amorphous Ge20Si16Sb7Se57
functional: r2SCAN with HSE06's shift
remark: a learned potential made the glass; this method failed a lab check: Tauc gap, between like materials
computed E_Tauc: 1.458 eV

amorphous 93TiO2-7Bi2O3 (mol%)
functional: r2SCAN with HSE06's shift
remark: a learned potential made the glass
computed E_Tauc: 3.76 eV
index of refraction (n) for 633 nm light: 2.472

amorphous Ge45Te50Se5
functional: r2SCAN with HSE06's shift
remark: a learned potential made the glass; this method failed a lab check: Tauc gap, between like materials
computed E_Tauc: 0.251 eV

amorphous Si33Se57Te10
functional: r2SCAN with HSE06's shift
remark: a learned potential made the glass; this method failed a lab check: Tauc gap, between like materials
computed E_Tauc: 2.272 eV

amorphous 64SiO2–36MgO (mol%)
functional: r2SCAN with HSE06's shift
remark: a learned potential made the glass
computed E_Tauc: 6.265 eV
index of refraction (n) for 633 nm light: 1.560

amorphous 73.4SiO2–10.7Al2O3–7.7P2O5–8.3MgO (mol%)
functional: r2SCAN with HSE06's shift
remark: a learned potential made the glass
computed E_Tauc: 7.075 eV
index of refraction (n) for 633 nm light: 1.486

amorphous 57.5Ta2O5–42.5BaO (mol%)
functional: r2SCAN with HSE06's shift
remark: a learned potential made the glass
computed E_Tauc: 4.84 eV
index of refraction (n) for 633 nm light: 2.010

amorphous Ge38Te34Se28
functional: r2SCAN with HSE06's shift
remark: a learned potential made the glass; this method failed a lab check: Tauc gap, between like materials
computed E_Tauc: 0.711 eV

amorphous Al54Ta46 oxide
functional: r2SCAN with HSE06's shift
remark: a learned potential made the glass
computed E_Tauc: 4.985 eV
index of refraction (n) for 633 nm light: 1.895

amorphous Si51Mg49 oxide
functional: r2SCAN with HSE06's shift
remark: a learned potential made the glass
computed E_Tauc: 5.856 eV
index of refraction (n) for 633 nm light: 1.592

amorphous Ge41Se59
functional: r2SCAN with HSE06's shift
remark: a learned potential made the glass; this method failed a lab check: Tauc gap, between like materials
computed E_Tauc: 1.258 eV

amorphous Ge39As29Te32
functional: r2SCAN with HSE06's shift
remark: a learned potential made the glass; this method failed a lab check: Tauc gap, between like materials
computed E_Tauc: 0.440 eV

amorphous 63Al2O3–27Li2O–10B2O3 (mol%)
functional: r2SCAN with HSE06's shift
remark: a learned potential made the glass
computed E_Tauc: 5.695 eV
index of refraction (n) for 633 nm light: 1.621

amorphous As13Se56S31
functional: r2SCAN with HSE06's shift
remark: a learned potential made the glass; this method failed a lab check: Tauc gap, between like materials
computed E_Tauc: 1.763 eV

amorphous 84.4SnO2-9.8Ga2O3-5.8In2O3 (mol%)
functional: r2SCAN with HSE06's shift
remark: a learned potential made the glass
computed E_Tauc: 2.324 eV
index of refraction (n) for 633 nm light: 2.047

amorphous As33Te57S10
functional: r2SCAN with HSE06's shift
remark: a learned potential made the glass; this method failed a lab check: Tauc gap, between like materials
computed E_Tauc: 0.798 eV

amorphous As36Ge32Se32
functional: r2SCAN with HSE06's shift
remark: a learned potential made the glass; this method failed a lab check: Tauc gap, between like materials
computed E_Tauc: 0.918 eV

amorphous 71SnO2–16.8In2O3–12.3Al2O3 (mol%)
functional: r2SCAN with HSE06's shift
remark: a learned potential made the glass
computed E_Tauc: 2.473 eV
index of refraction (n) for 633 nm light: 2.033

amorphous 58.7Ta2O5–27GeO2–14.3TiO2 (mol%)
functional: r2SCAN with HSE06's shift
remark: a learned potential made the glass
computed E_Tauc: 4.65 eV
index of refraction (n) for 633 nm light: 2.055

amorphous Si20S53Te27
functional: r2SCAN with HSE06's shift
remark: a learned potential made the glass; this method failed a lab check: Tauc gap, between like materials
computed E_Tauc: 1.132 eV

amorphous As33Ge32Te35
functional: r2SCAN with HSE06's shift
remark: a learned potential made the glass; this method failed a lab check: Tauc gap, between like materials
computed E_Tauc: 0.458 eV

amorphous 68.4TiO2–18.4La2O3–13.2Al2O3 (mol%)
functional: r2SCAN with HSE06's shift
remark: a learned potential made the glass
computed E_Tauc: 4.46 eV
index of refraction (n) for 633 nm light: 2.121

amorphous Ta52Ti21Ge20Hf7 oxide
functional: r2SCAN with HSE06's shift
remark: a learned potential made the glass
computed E_Tauc: 4.50 eV
index of refraction (n) for 633 nm light: 2.081

amorphous 34.2In2O3–52.3ZnO–13.4WO3 (mol%)
functional: r2SCAN with HSE06's shift
remark: a learned potential made the glass
computed E_Tauc: 2.714 eV
index of refraction (n) for 633 nm light: 2.117

amorphous 83.5HfO2-9.9Sc2O3-6.6ZrO2 (mol%)
functional: r2SCAN with HSE06's shift
remark: a learned potential made the glass
computed E_Tauc: 5.271 eV
index of refraction (n) for 633 nm light: 2.112

amorphous Hf37Si37Zr26 oxynitride with 6% N
functional: r2SCAN with HSE06's shift
remark: a learned potential made the glass
computed E_Tauc: 4.695 eV
index of refraction (n) for 633 nm light: 1.936

amorphous Hf76Zr18Y6 oxide
functional: r2SCAN with HSE06's shift
remark: a learned potential made the glass
computed E_Tauc: 5.274 eV
index of refraction (n) for 633 nm light: 2.122

amorphous Si0.56Al0.44O1.55N0.153
functional: r2SCAN with HSE06's shift
remark: a learned potential made the glass
computed E_Tauc: 6.021 eV
index of refraction (n) for 633 nm light: 1.598

amorphous 67HfO2–24.9SrO–8.1Lu2O3 (mol%)
functional: r2SCAN with HSE06's shift
remark: a learned potential made the glass
computed E_Tauc: 5.437 eV
index of refraction (n) for 633 nm light: 1.998

amorphous 60.3HfO2–25.4TiO2–5.8Al2O3–8.5SiO2 (mol%)
functional: r2SCAN with HSE06's shift
remark: a learned potential made the glass
computed E_Tauc: 4.461 eV
index of refraction (n) for 633 nm light: 2.076

amorphous 33.3La2O3–49.3PbO–17.3HfO2 (mol%)
functional: r2SCAN with HSE06's shift
remark: a learned potential made the glass
computed E_Tauc: 3.22 eV
index of refraction (n) for 633 nm light: 2.212

amorphous 55SiO2–27CaO–18ZrO2 (mol%)
functional: r2SCAN with HSE06's shift
remark: a learned potential made the glass
computed E_Tauc: 5.740 eV
index of refraction (n) for 633 nm light: 1.688